First-principles data

SrCaSi in Pnma was studied in AMSET without the carriers' screening of phonons (r²SCAN's bands fitted to HSE06's, with spin-orbit coupling), where its share of polar phonons in the pure crystal's scattering of holes at 900 K equals 88 %, its ratio of the best axis's peak power factor with holes at 900 K by AMSET to the worst axis's at that doping equals 5.6, its peak power factor with holes at 900 K by AMSET along the best axis equals 11.1 μW/(cm K²), its conductivity with 10¹⁹ holes per cm³ at 900 K by AMSET equals 7 S/cm and its mobility with 10¹⁹ holes per cm³ at 900 K by AMSET equals 5 cm²/(V s).